According to r2SCAN meta-GGA, silver(I) orthoborate (space group R32) has an onset of interband transitions of 0.42 eV, a solar-weighted absorptance of an optically thick sample of 81 %, a luminous transmittance of a 10 nm thick film of 72 %, a spectral extent of optical hyperbolicity of 0.00 eV and an average imaginary part of the interband relative permittivity (800–2500 nm) of 2.9.
According to r2SCAN+rVV10, Sn$_{2}$TeSe (space group R3m) has an onset of interband transitions of 0.84 eV, a solar-weighted absorptance of an optically thick sample of 53 %, a luminous transmittance of a 10 nm thick film of 18 %, a spectral extent of optical hyperbolicity of 0.00 eV and an average imaginary part of the interband relative permittivity (800–2500 nm) of 7.1.